formula & space group & case & theory & remark & result \\
\hline
Sr$_{2}$PtIn$_{6}$ intermetallic & No. 164 & (10-10) surface plane, 22.8 Å thick film & DFT-PBEsol & - & density of states N(E) averaged over approximately E$_{F}$ ± 0.2 eV 0.537 states/eV per atom \\
molybdenum aluminum tin carbide (Mo$_{4}$AlSnC$_{2}$) & No. 187 & - & SCAN+rVV10 & - & density of states N(E) averaged over approximately E$_{F}$ ± 0.2 eV 0.658 states/eV per atom \\
barium copper fluoride (BaCuF$_{6}$) & No. 166 & - & WC & - & density of states N(E) averaged over approximately E$_{F}$ ± 0.2 eV 0.491 states/eV per atom; DOS spin polarization near E$_{F}$ 95.13 %; maximum spin magnetic moment on a single atom 0.476 Bohr magnetons \\
Ni$_{2}$CoSn intermetallic & No. 216 & - & AM05 & - & density of states N(E) averaged over approximately E$_{F}$ ± 0.2 eV 1.250 states/eV per atom; ⟨v$_{F}$⟩ 1.876 10⁵ m/s; maximum spin magnetic moment on a single atom 0.003 Bohr magnetons \\
V3Mo3RhGa & R3 & - & DFT-PBEsol & - & density of states N(E) averaged over approximately E$_{F}$ ± 0.2 eV 1.286 states/eV per atom \\
LaAg2Si2 & I4/mmm & - & hybrid DFT (HSE06) & - & density of states N(E) averaged over approximately E$_{F}$ ± 0.2 eV 0.204 states/eV per atom \\
WCo intermetallic & No. 51 & -0.75% (001) biaxial strain & r2SCAN+rVV10 & - & density of states N(E) averaged over approximately E$_{F}$ ± 0.2 eV 0.811 states/eV per atom; ⟨v$_{F}$⟩ 4.050 10⁵ m/s; E(ε) − E(0) 2.675 meV per atom; mean in-plane stress (negative in compression) -4.535 GPa \\
MgRhPdGa & F-43m & - & DFT (LDA) & - & density of states N(E) averaged over approximately E$_{F}$ ± 0.2 eV 0.430 states/eV per atom; ⟨v$_{F}$⟩ 5.179 10⁵ m/s \\
Ag$_{7}$Au$_{2}$ intermetallic & No. 139 & - & DFT-PBEsol & doubtful & density of states N(E) averaged over approximately E$_{F}$ ± 0.2 eV 0.233 states/eV per atom \\
SrCaCd$_{2}$ intermetallic & No. 38 & - & DFT (LDA) & doubtful: it relaxed to a cell whose proportions differ from the given one's by over 8% & density of states N(E) averaged over approximately E$_{F}$ ± 0.2 eV 0.852 states/eV per atom; ⟨v$_{F}$⟩ 3.457 10⁵ m/s \\
SnCdAsSb & No. 160 & uniaxial [0001] strain of +1.5% & PBEsol+D3(BJ) & - & density of states N(E) averaged over approximately E$_{F}$ ± 0.2 eV 0.082 states/eV per atom; E(ε) − E(0) 1.312 meV per atom; uniaxial stress (+ tensile, − compressive) 0.990 GPa \\
HfIr intermetallic & No. 123 & same cell size and shape as NbIr & HSE12s & - & density of states N(E) averaged over approximately E$_{F}$ ± 0.2 eV 0.562 states/eV per atom; ⟨v$_{F}$⟩ 7.851 10⁵ m/s \\
tantalum platinum sulfide (TaPtS$_{4}$) & No. 10 & - & r2SCAN+rVV10 & - & density of states N(E) averaged over approximately E$_{F}$ ± 0.2 eV 0.531 states/eV per atom \\
OsRhPtNi & Pmmm & +3.6% biaxial strain in the (010) plane, other dimensions held & MVS & - & density of states N(E) averaged over approximately E$_{F}$ ± 0.2 eV 1.569 states/eV per atom; ⟨v$_{F}$⟩ 2.858 10⁵ m/s \\
MgMnAu$_{2}$ intermetallic & - & slab cut parallel to the (110) plane, thickness of about 9 Å, with substitution of the outermost Mg by Al & DFT-PBEsol & - & density of states N(E) averaged over approximately E$_{F}$ ± 0.2 eV 0.468 states/eV per atom; DOS spin polarization near E$_{F}$ -29.70 %; maximum spin magnetic moment on a single atom 4.223 Bohr magnetons \\
CdHgSTe & No. 160 & same cell size and shape as HgZnSTe & DFT-PBEsol & - & density of states N(E) averaged over approximately E$_{F}$ ± 0.2 eV 0.054 states/eV per atom \\
HfZn intermetallic & No. 129 & - & WC & - & density of states N(E) averaged over approximately E$_{F}$ ± 0.2 eV 0.685 states/eV per atom; ⟨v$_{F}$⟩ 3.442 10⁵ m/s \\
CaPd$_{2}$Sn intermetallic & No. 166 & uniaxial [1-100] strain of +4.5% & LDA (VWN) & - & density of states N(E) averaged over approximately E$_{F}$ ± 0.2 eV 0.505 states/eV per atom; ⟨v$_{F}$⟩ 6.952 10⁵ m/s \\
La$_{5}$As$_{4}$S(110) surface & No. 139 & 9.1 Å thick film & DFT (r2SCAN) & - & density of states N(E) averaged over approximately E$_{F}$ ± 0.2 eV 0.284 states/eV per atom \\
hafnium titanium nitride (HfTi$_{4}$N$_{5}$) & No. 71 & uniaxial ε_[010] = +1%, ε$_{⊥}$ = 0 & rev-vdW-DF2 & - & density of states N(E) averaged over approximately E$_{F}$ ± 0.2 eV 0.420 states/eV per atom \\
lanthanum ruthenium antimonide (LaRu$_{2}$Sb$_{2}$) & No. 139 & (101) surface plane, 12.3 Å thick film & DFT (r2SCAN) & - & density of states N(E) averaged over approximately E$_{F}$ ± 0.2 eV 0.688 states/eV per atom \\
WMo$_{2}$Co$_{2}$ intermetallic & No. 107 & - & DFT-PBEsol & - & density of states N(E) averaged over approximately E$_{F}$ ± 0.2 eV 1.162 states/eV per atom; DOS spin polarization near E$_{F}$ -37.88 %; maximum spin magnetic moment on a single atom 0.886 Bohr magnetons \\
scandium titanium phosphide (ScTiP) & No. 129 & (100) surface plane, 13.0 Å thick film & DFT (r2SCAN) & - & density of states N(E) averaged over approximately E$_{F}$ ± 0.2 eV 0.995 states/eV per atom \\
IrAg2CuAl4 & P3m1 & -0.8% uniaxial strain along [11-20] & vdW-DF-cx & - & density of states N(E) averaged over approximately E$_{F}$ ± 0.2 eV 0.233 states/eV per atom \\